Sr5Pt19 in R-3m; r2SCAN meta-GGA; nearest neighbours (Pt–Pt) 2.68 Å; nearest neighbours (Sr–Pt) 3.13 Å
C38H30Ge2O2Pt in P-1; r2SCAN+rVV10; nearest neighbours (H–C) 1.08 Å; nearest neighbours (C–O) 1.14 Å; nearest neighbours (C–C) 1.39 Å; nearest neighbours (Pt–C) 1.89 Å; nearest neighbours (Ge–C) 1.95 Å